Computed values

B3NbO7 (space group Cmm2) was studied in r2SCAN, where its magnetic moment equals 0.00 μB/formula unit.

AsLa4Nb3O16 (space group P-4) was studied in r2SCAN, where its magnetic moment equals 0.00 μB/formula unit.

copper beryllium aluminum oxide (CuBeAlO3) (space group R3m) was studied in r2SCAN, where its magnetic moment equals 0.00 μB/formula unit.

intermetallic CaCu2Zn3 (space group P6/mmm) was studied in r2SCAN, where its magnetic moment equals 0.00 μB/formula unit.

Within HSEsol, rubidium platinum chloride (Rb2PtCl5) (space group P4/mmm) is found to have a magnetic moment of 0.50 μB/formula unit.

Within r2SCAN+rVV10, KAs4O6F (space group C2/m) is found to have a magnetic moment of 0.00 μB/formula unit.

Within r2SCAN, LiCu4O8 (space group C2/m) is found to have a magnetic moment of 0.00 μB/formula unit.

Within BLYP, intermetallic YFe3 (space group R-3m) is found to have a magnetic moment of 5.70 μB/formula unit.

Within r2SCAN, LaNiAs2 (space group P4/nmm) is found to have a magnetic moment of 0.00 μB/formula unit.

Within r2SCAN, Ge3Si2Te5 (space group Cm) is found to have a magnetic moment of 0.00 μB/formula unit.

HSe2U (space group R3m) was studied in r2SCAN+rVV10, where its magnetic moment equals 0.00 μB/formula unit.

ScAlSe3 (space group C2/m) was studied in rev-vdW-DF2, where its magnetic moment equals 0.00 μB/formula unit.

intermetallic PaAl3 (space group Pm-3m) was studied in r2SCAN, where its magnetic moment equals 0.00 μB/formula unit.

Within PBE, intermetallic Fe3Co2Mn (space group Cmmm) (remark: another spin order may be lower) is found to have a magnetic moment of 13.00 μB/formula unit.

cadmium zinc oxide (Cd4ZnO5) (space group R3m) was studied in HSEsol, where its magnetic moment equals 0.00 μB/formula unit.

platinum zinc arsenide (Pt5ZnAs) (space group P4/mmm) was studied in r2SCAN, where its magnetic moment equals 0.00 μB/formula unit.

Ba4NiO8Sb (space group Cmmm) was studied in HSE06 (remark: other calculations of this phase find no net moment), where its magnetic moment equals 1.00 μB/formula unit.

Within r2SCAN, lanthanum magnesium silicide (LaMgSi2) (space group I4_1/amd) is found to have a magnetic moment of 0.00 μB/formula unit.

rhombohedral K2O3Sn2 was studied in r2SCAN, where its magnetic moment equals 0.00 μB/formula unit.

CdCuGeLiS4 (space group Pna2_1) was studied in r2SCAN, where its magnetic moment equals 0.00 μB/formula unit.

intermetallic Sc3CoGa3 (space group C2/m) was studied in r2SCAN, where its magnetic moment equals 0.00 μB/formula unit.

Within r2SCAN+rVV10, BF7Pb2 (space group P-1) is found to have a magnetic moment of 0.00 μB/formula unit.

intermetallic Ta10CoCu (space group C2/m) was studied in PBEsol (remark: another spin order may be lower), where its magnetic moment equals 0.57 μB/formula unit.

L10 AlMn was studied in PBE (remark: other calculations of this phase find no net moment), where its magnetic moment equals 2.34 μB/formula unit.